Calculated properties

Formula, Space group, Theory, Result
Y5C18P4, "P-3m1, trigonal", r²SCAN+rVV10, unit cell volume 364.8 Å³; number of formula units Z 1; volume per atom 13.51 Å³
Ba2AgGa intermetallic, "P4/mmm, tetragonal", r2SCAN, unit cell volume 135.7 Å³; number of formula units Z 1